DFT results

| Compound | Space group | System | Theory | Remark | Result |
|---|---|---|---|---|---|
| C6H8N2O6 | C2/c | - | r2SCAN+rVV10 | - | hole mass along an axis tilted 7° from [101̄] 7.1 m_0; hole mass along the b-axis 29 m_0 |
| La₂CuAl₇ | P4mm | (001) slab, terminated by Al over 2 Al | r²SCAN | - | work function φ 4.32 eV |
| TlGeAsTe₃ | P2₁/m | - | r2SCAN+rVV10 | - | Tl 6s orbital occupancy per atom 1.9; mean energy of the filled thallium 6s states measured from the valence band edge -5.51 eV; Tl 6p orbital occupancy per atom 1.2; mean energy of the filled thallium 6p states measured from the valence band edge -4.49 eV; Ge 4s orbital occupancy per atom 1.7; mean energy of the filled germanium 4s states measured from the valence band edge -7.76 eV |
| La2ZnSn | P4/mmm | - | r²SCAN | - | density of states at the Fermi level 0.60 per eV per atom |
| Sc₃Pd₂Zn₄ | C2/m | - | r²SCAN | - | Sc-3d N(E_F) per eV per Sc atom 1.09; Pd-4d N(E_F) per eV per Pd atom 0.17; Zn-3d N(E_F) per eV per Zn atom 0.010 |
| ZnAl₂ZrN₄ | Pm | - | GGA-PBEsol | - | volume per atom 11.9 Å³/atom |
| K₄UO₅ | P1̄ | - | r²SCAN | has imaginary modes | electronic dielectric constant 3.03; RI 1.74; birefringence δ 0.090; normal-incidence reflectivity from ε_∞ 0.073; electronic polarizability volume 17.3 Å³ per formula unit; highest LO frequency of the IR-active modes 664 cm⁻¹ |
| Sc₃PdGa₃ | C2/m | - | r2SCAN with the coupling to phonons | - | Sommerfeld coefficient γ (r2SCAN, SOC-corrected where applicable) 10.15 mJ/(mol K²) |
| FePt₅ | Cmmm | - | r2SCAN+rVV10 | - | net magnetization 0.86 μB per atom |
| La₃Rh₂CuIn₃ | P31m | - | GGA-PBEsol | - | density of states within about 0.4 eV of the Fermi energy 0.658 states/eV per atom |
| Ta₃InB₂ | P6₃/mmc | - | r²SCAN | - | a 3.272 Å; unit-cell edge length c 19.41 Å |
| Mg5Sn2 | Cmcm | - | r²SCAN | - | intensity reflection coefficient at 450 nm 71 %; intensity reflection coefficient at 550 nm 67 %; intensity reflection coefficient at 633 nm 64 %; intensity reflection coefficient at 650 nm 63 % |
| Mg₂Ga₂Al₃ | Cmmm | - | r²SCAN | - | absorptive part of the interband relative permittivity at 0.5 eV 166; absorptive part of the interband relative permittivity at 0.75 eV 105; absorptive part of the interband relative permittivity at 1 eV 67; absorptive part of the interband relative permittivity at 1.25 eV 45; absorptive part of the interband relative permittivity at 1.5 eV 34; absorptive part of the interband relative permittivity at 2 eV 23 |
| AlₓGa₁₋ₓN (x = 0.875)/AlN heterojunction, coherently strained to (0001)-oriented AlN | - | - | HSE06+SOC | - | conduction-band edge of AlN above that of Al₀.₈₇₅Ga₀.₁₂₅N 0.272 eV; calculated band gap of Al₀.₈₇₅Ga₀.₁₂₅N 5.33 eV; calculated band gap of AlN 5.64 eV |
| TiIr₂Ga | I4/mmm | - | LAK | doubtful: it includes the strain energy of another functional's geometry | formation energy -0.91 eV atom⁻¹ |
| Zr₅Co | P4/mmm | +1.5% [100]/[001] shear strain | HSE | - | frequency of the lowest Γ-point optical mode (negative values denote imaginary frequencies) 65.14 cm⁻¹ |